| formula | functional | remark | minimum thermal conductivity κ_min at room temperature from the Cahill model [W/mK] | high-temperature k_min from the Cahill model [W/mK] | vL [km s⁻¹] | transverse elastic wave velocity [km s⁻¹] |
|---|---|---|---|---|---|---|
| a-Si0.56Y0.31B0.13O1.78 | r²SCAN+rVV10 | a learned potential made the glass | 1.0 | 1.2 | 5.70 | 3.17 |
| a-Se0.586As0.257Pb0.114Ge0.043 | r²SCAN+rVV10 | a learned potential made the glass; its conductivities tend to be high | 0.27 | 0.27 | 2.28 | 1.18 |
| a-Se0.54Sb0.34Ge0.12 | r²SCAN+rVV10 | a learned potential made the glass; its conductivities tend to be high | 0.27 | 0.28 | 2.33 | 1.25 |
| a-Te-S-Si (40 at.% S and 10 at.% Si, balance Te) | r²SCAN+rVV10 | a learned potential made the glass; its conductivities tend to be high | 0.26 | 0.27 | 2.31 | 1.25 |
| a-Ti0.88Al0.12O1.94 | r²SCAN+rVV10 | a learned potential made the glass | 1.2 | 1.5 | 6.46 | 3.49 |
| amorphous Ge24Sb8S50Te18 | r²SCAN+rVV10 | a learned potential made the glass; its conductivities tend to be high | 0.31 | 0.32 | 2.56 | 1.41 |
| amorphous carbon-hydrogen (66 at.% C and 34 at.% H, 1.743 g/cc) | r²SCAN+rVV10 | a learned potential made the glass | 1.7 | 2.6 | 8.84 | 4.91 |
| a-B0.68C0.32 (1.972 g/cc) | r²SCAN+rVV10 | a learned potential made the glass | 1.7 | 3.1 | 11.4 | 6.82 |
| a-Te0.5Ge0.44As0.06 | r²SCAN+rVV10 | a learned potential made the glass; its conductivities tend to be high | 0.30 | 0.31 | 2.58 | 1.40 |
| a-La2O3-B2O3-SiO2-MgO (molar ratio 13:24:10:53) | r²SCAN+rVV10 | a learned potential made the glass | 1.1 | 1.3 | 5.85 | 3.03 |
| a-S0.51As0.28Se0.21 | r²SCAN+rVV10 | a learned potential made the glass; its conductivities tend to be high | 0.29 | 0.30 | 2.36 | 1.27 |
| a-Sb0.5S0.3Ga0.13Si0.07 | r²SCAN+rVV10 | a learned potential made the glass; the alloy has partly unmixed; its conductivities tend to be high | 0.36 | 0.37 | 2.95 | 1.65 |